Computed values

CsSrVO<sub>4</sub> (space group No. 143) by GGA-PBE -> total magnetization 0.00 μB per formula unit
Mo<sub>2</sub>CrB<sub>2</sub> (space group No. 127) by r²SCAN -> total magnetization 0.00 μB per formula unit